DFT results

Within r2SCAN, O6 Rh1 Ta2 (P4$_{2}$/mnm, no. 136) is found to have a ρ of 8.78 g/cm3, a signed distance to the hull of all other phases (positive above) of 110 meV atom⁻¹ and a cohesive energy of the solid of 6.73 eV atom⁻¹.
Within PBEsol, Co4 Ni3 (I4/mmm, no. 139) is found to have a ρ of 9.264 g/cm3, a mean nearest-neighbour distance of 2.390 Å, an a-axis lattice constant of 2.897 Å, a cell parameter along the c axis of 17.59 Å and a mean distance d$_{avg}$ of the 8 nearest atoms from the Ni site of 2.407 Å.
Within r2SCAN+rVV10, Ta$_{23.3}$La$_{7.4}$O$_{69.3}$ glass (remark: a learned potential made the glass) is found to have a mass density of 7.45 g/cm3.
Within r2SCAN, Ca1 La1 Pt10 Sb2 (R-3, no. 148) is found to have a ρ of 15.1 g/cm3.